DFT results

r2SCAN+rVV10 gives CsRbAs2P (Fmmm) a Cs 5p orbital occupancy per atom of 6.0, a band center ε_5p − E_VBM of occupied Cs states of -9.66 eV, a Rb 4p orbital occupancy per atom of 6.0, a band center ε_4p − E_VBM of occupied Rb states of -11.84 eV, an As 4s orbital occupancy per atom of 1.7 and a band center ε_4s − E_VBM of occupied As states of -10.84 eV.

r2SCAN+rVV10 gives K2Na2HgSb2 (R-3m) a Sb 5p orbital occupancy per atom of 4.6 and a band center ε_5p − E_VBM of occupied Sb states of -0.97 eV.

r2SCAN predicts that Ni5Rh4Zn (C2/m) has a Ni 3d orbital occupancy per atom of 8.7, an occupied Ni 3d band center relative to the Fermi level of -2.16 eV, a Rh 4d orbital occupancy per atom of 8.4, an occupied Rh 4d band center relative to the Fermi level of -2.87 eV, a Zn 3d orbital occupancy per atom of 10 and an occupied Zn 3d band center relative to the Fermi level of -7.24 eV.

r2SCAN gives LaCu2ScO2Se2 (P4mm) a La 5d orbital occupancy per atom of 1.3, a band center ε_5d − E_VBM of occupied La states of -4.46 eV, a La 4f orbital occupancy per atom of 0.2, a band center ε_4f − E_VBM of occupied La states of -3.35 eV, a Cu 3d orbital occupancy per atom of 9.8 and a band center ε_3d − E_VBM of occupied Cu states of -2.17 eV.

r2SCAN predicts that CuAg2 (P4/nmm) has a Cu 3d orbital occupancy per atom of 9.8, an occupied Cu 3d band center relative to the Fermi level of -2.78 eV, an Ag 4d orbital occupancy per atom of 9.9 and an occupied Ag 4d band center relative to the Fermi level of -4.87 eV.

r2SCAN+rVV10 predicts that In6SnI8 (R-3) has an In 5s orbital occupancy per atom of 1.9, a band center ε_5s − E_VBM of occupied In states of -2.99 eV, an In 5p orbital occupancy per atom of 1.0, a Sn 5s orbital occupancy per atom of 2.0, a band center ε_5s − E_VBM of occupied Sn states of -5.64 eV and a Sn 5p orbital occupancy per atom of 1.7.

r2SCAN predicts that Tl3ScCr2Se6 (C2/m) has a Se 4p orbital occupancy per atom of 4.7 and an occupied Se 4p band center relative to the Fermi level of -3.10 eV.

r2SCAN+rVV10 gives YMnInTe3 (P21/m) an Y 4d orbital occupancy per atom of 1.9, a Mn 3d orbital occupancy per atom of 5.4, a band center ε_3d − E_VBM of occupied Mn states of -3.67 eV, an In 5s orbital occupancy per atom of 1.9, a band center ε_5s − E_VBM of occupied In states of -3.52 eV and an In 5p orbital occupancy per atom of 1.1.

r2SCAN+rVV10 predicts that AuIrI4 (C2/c) has an Au 5d orbital occupancy per atom of 9.7, a band center ε_5d − E_VBM of occupied Au states of -2.83 eV, an Ir 5d orbital occupancy per atom of 7.9, a band center ε_5d − E_VBM of occupied Ir states of -2.28 eV, an I 5p orbital occupancy per atom of 5.1 and a band center ε_5p − E_VBM of occupied I states of -2.72 eV.

r2SCAN+rVV10 gives Cs3SmEr2S6 (C2/m) a Cs 5p orbital occupancy per atom of 5.9, a band center ε_5p − E_VBM of occupied Cs states of -8.01 eV, a Sm 5d orbital occupancy per atom of 1.8, an Er 5d orbital occupancy per atom of 1.8, a S 3p orbital occupancy per atom of 4.9 and a band center ε_3p − E_VBM of occupied S states of -1.39 eV.

r2SCAN+rVV10 gives LaYTe6 (Amm2) a La 5d orbital occupancy per atom of 2.1, a La 4f orbital occupancy per atom of 0.2, an occupied La 4f band center relative to the Fermi level of -1.51 eV, an Y 4d orbital occupancy per atom of 2.0, a Te 5s orbital occupancy per atom of 1.8 and an occupied Te 5s band center relative to the Fermi level of -11.01 eV.

r2SCAN predicts that Pb2HgF6 (Immm) has a Pb 6s orbital occupancy per atom of 1.9, a band center ε_6s − E_VBM of occupied Pb states of -4.27 eV, a Pb 6p orbital occupancy per atom of 0.7, a band center ε_6p − E_VBM of occupied Pb states of -3.22 eV, a Hg 5d orbital occupancy per atom of 9.9 and a band center ε_5d − E_VBM of occupied Hg states of -4.13 eV.

r2SCAN+U predicts that Fe10O9F11 (Pm) has a Fe 3d orbital occupancy per atom of 5.7, a band center ε_3d − E_VBM of occupied Fe states of -6.54 eV, an O 2p orbital occupancy per atom of 5.2, a band center ε_2p − E_VBM of occupied O states of -3.67 eV, a F 2p orbital occupancy per atom of 5.7 and a band center ε_2p − E_VBM of occupied F states of -5.69 eV.

r2SCAN+rVV10 gives K4SnSiS6 (P1) a S 3p orbital occupancy per atom of 4.9 and a band center ε_3p − E_VBM of occupied S states of -1.45 eV.

r2SCAN gives Ni5Si3 (C2/c) a Ni 3d orbital occupancy per atom of 8.9, an occupied Ni 3d band center relative to the Fermi level of -2.56 eV, a Si 3p orbital occupancy per atom of 3.0 and an occupied Si 3p band center relative to the Fermi level of -4.78 eV.

r2SCAN+rVV10 gives C3H6N6O5 (P21/c) a N 2p orbital occupancy per atom of 3.1 and a band center ε_2p − E_VBM of occupied N states of -6.07 eV.